First-principles data

Compound  Space group  Functional  Result
Zn₂La₅Te  No. 140  DFT-r2SCAN  energy above the ground-state hull 43 meV atom⁻¹; cohesion energy 3.71 eV/atom; DOS at E_F 0.98 per eV per atom; unrenormalised electronic heat capacity coefficient 18.56 mJ/(mol K²); density 6.43 g/cm3; formation energy with SOC -0.596 eV/atom
Ir₄MgB₄  No. 86  DFT-r2SCAN  energy above the ground-state hull 23 meV atom⁻¹; cohesion energy 6.47 eV/atom; DOS at E_F 0.47 per eV per atom; unrenormalised electronic heat capacity coefficient 9.90 mJ/(mol K²); density 12.25 g/cm3; formation energy with SOC -0.346 eV/atom
Au₅Ba₆  No. 71  DFT-r2SCAN  energy above the ground-state hull 21 meV atom⁻¹; cohesion energy 3.37 eV/atom; DOS at E_F 0.84 per eV per atom; unrenormalised electronic heat capacity coefficient 21.8 mJ/(mol K²); density 7.89 g/cm3; formation energy with SOC -0.702 eV/atom
YSc3Rh  Pmmn  DFT-r2SCAN  energy above the ground-state hull 105 meV atom⁻¹; cohesion energy 4.67 eV/atom; DOS at E_F 0.98 per eV per atom; unrenormalised electronic heat capacity coefficient 11.60 mJ/(mol K²); density 4.62 g/cm3